Calculations on a F(i)-Ti(Zr) pair in baddeleyite (zirconia) with hybrid DFT (HSE06) (remark: the host may rearrange around Ti_Zr–F_i(0); Ti_Zr–F_i can rearrange into a lower defect) yield a trap level Et − Ev (-1/0) of 1.33 eV and a trap depth Ec − Et (-1/0) of 3.88 eV.
With hybrid DFT (HSE06), we obtain for a H(i)-Sr(La) pair in hexagonal lanthanum oxide (remark: the host may rearrange around Sr_La–H_i(+1)) a trap level Et − Ev (0/+1) of 0.60 eV and a trap depth Ec − Et (0/+1) of 4.70 eV.
With hybrid DFT (HSE06), we obtain for P on Si's site in GeSiSe3 (space group C2/m) a trap level Et − Ev (-1/+1) of 0.64 eV and a trap depth Ec − Et (-1/+1) of 0.90 eV.
With hybrid DFT (HSE06), we obtain for the Mg(In) defect in luzonite-type Ga3InP4 a trap level Et − Ev (-1/0) of 0.06 eV and a trap depth Ec − Et (-1/0) of 1.99 eV.
With r2SCAN with HSE06 band edges, we obtain for Ga vacancy in chalcopyrite Ga2AsP (space group I-42d) (remark: further charges may be stable) a trap level Et − Ev (-1/+1) of 0.58 eV, a trap depth Ec − Et (-1/+1) of 1.48 eV, a trap level Et − Ev (-2/-1) of 0.72 eV, a trap depth Ec − Et (-2/-1) of 1.33 eV, a trap level Et − Ev (-3/-2) of 0.94 eV and a trap depth Ec − Et (-3/-2) of 1.12 eV.
Calculations on the v(Ti) defect in Ti8SrBa7O24 (space group I4mm, tetragonal) (Wyckoff 8c, x = 0.25, y = 0.25, z = 0.88) with hybrid DFT (HSE06) (remark: By its imaginary polar vibration the perfect crystal would distort at 0 K, and these numbers are for the undistorted form) yield a trap level Et − Ev (+1/+2) of 0.38 eV, a trap depth Ec − Et (+1/+2) of 2.98 eV, a trap level Et − Ev (-4/-1) of 0.99 eV and a trap depth Ec − Et (-4/-1) of 2.36 eV.
With hybrid DFT (HSE06), we obtain for Al on Zn's site in Mg2Zn3SeS4 (space group I-4m2) (site 2a at 0 0 0) a trap level Et − Ev (0/+1) of 3.48 eV and a trap depth Ec − Et (0/+1) of 0.05 eV.
With hybrid DFT (HSE06), we obtain for the Zn(Cu) defect in CuMgAs (space group P4/nmm, tetragonal) (remark: further charges may be stable) a trap level Et − Ev (0/+1) of 0.22 eV and a trap depth Ec − Et (0/+1) of 0.01 eV.